According to r2SCAN+rVV10, a-Sn0.68In0.16Zn0.16O1.76 (remark: a learned potential made the glass) has a ρ of 6.51 g/cc. At the r²SCAN level, Lu15ScV16O64 (I-4m2) shows a mass density of 6.15 g/cc, a signed distance to the hull of all other phases (positive above) of 1 meV per atom and a cohesive energy of 6.63 eV/atom. At the r²SCAN level, La3Zn4Ga2 (C2/m) shows a mass density of 6.48 g/cc. According to r2SCAN+rVV10, Cd2Ge2Sb3P (C2) has a mass density of 5.56 g/cc, a signed distance to the hull of all other phases (positive above) of 62 meV per atom and a cohesive energy of 2.85 eV/atom.